Calculated properties

Compound; Symmetry; Method; Remark; Result
CePd2Al7; Cmmm; DFT (r2SCAN); the magnetic order is undecided; "maximum local magnetic moment 0.86 Bohr magnetons; absolute value of the spin polarization at EF 32 %"
MnNi3CuGa; C2; DFT (r2SCAN); -; "maximum local magnetic moment 3.54 Bohr magnetons; magnetic polarization J 0.00 T; absolute value of the spin polarization at EF 0.0 %; E(lowest non-FM order) − E(FM) -77.7 meV per magnetic atom"
lanthanum zirconium tin silicide (La2Zr3SnSi3); P2_1; DFT (r2SCAN); -; "maximum local magnetic moment 0.24 Bohr magnetons; magnetic polarization J 0.04 T; absolute value of the spin polarization at EF 4 %; E(lowest non-FM order) − E(FM) 5 meV per magnetic atom"
Sr4MnO5; Pmn21; r2SCAN+U; -; "maximum local magnetic moment 3.97 Bohr magnetons; magnetic polarization J 0.00 T; E(lowest non-FM order) − E(FM) -80 meV per magnetic atom"
CuTb2Ge4O12; P-1; DFT (r2SCAN); "4f moments left out; the magnetic order is undecided"; "maximum local magnetic moment 0.71 Bohr magnetons; magnetic polarization J 0.00 T; E(lowest non-FM order) − E(FM) 0.0 meV per magnetic atom"
CuNiTe2O6; P2_1/m; hybrid DFT (HSE06); -; "maximum local magnetic moment 1.70 Bohr magnetons; magnetic polarization J 0.00 T; E(lowest non-FM order) − E(FM) -9 meV per magnetic atom"
FeMn2O3F; R-3m; r2SCAN+U; -; "maximum local magnetic moment 4.15 Bohr magnetons; magnetic polarization J 0.71 T; E(lowest non-FM order) − E(FM) -234 meV per magnetic atom"
CoRuBe2 intermetallic; Fm-3m; DFT (r2SCAN); -; "maximum local magnetic moment 1.51 Bohr magnetons; magnetic polarization J 0.00 T; absolute value of the spin polarization at EF 0.0 %; E(lowest non-FM order) − E(FM) -13.6 meV per magnetic atom"